First-principles data

When interstitial N in tetragonal Pd₃Zr₂₅Ge₁₂ (#140) is calculated with r²SCAN, the binding energy of an extra nitrogen atom to the host lattice is 2.05 eV, the ΔV_rel(N_i) is 13.1 Å3 and the difference in total cell magnetic moment (with minus without one interstitial N atom) is -1.69 Bohr magnetons.
When triclinic RuBi₂Ba₃O₉ (#2) is calculated with HSE, the calculated E_gap is 1.28 eV.
We ran r²SCAN on monoclinic CdCu₂SiSe₂S₂ (#5) (remark: signs depend on the cell's orientation) and found that its r41 is 0.73 pm/V and its r22 is 0.39 pm/V.
When C3H4KN7O (P21) is calculated with r²SCAN, the Kurtz–Perry effective second-harmonic generation coefficient dKP is 0.37 pm/V, the max. d_SHG (all polarizations parallel) is 0.82 pm/V and the Miller coefficient is 0.083 pm/V.
When 66.7SiO₂·16.7B₂O₃·16.7Na₂O glass is calculated with r2SCAN+rVV10 (remark: a learned potential made the glass; the cells have voids), the density is 2.20 g cm⁻³.
We ran r2SCAN+rVV10 on KAg3ZrS4 (P-43m) and found that its centre of gravity of the occupied S 3p states with respect to the top of the valence band is -2.60 eV.
When monoclinic VSr₂N₃ (#15) is calculated with r²SCAN, the single-axis rms displacement u_rms (Sr, 0 K) is 0.041 Å, the single-axis rms displacement u_rms (V, 0 K) is 0.036 Å and the single-axis rms displacement u_rms (N, 0 K) is 0.062 Å.
When monoclinic Hg₃TeS₂ (#9) is calculated with r2SCAN+rVV10 (remark: without LO-TO splitting), the top zone-centre optical mode is 271 1/cm.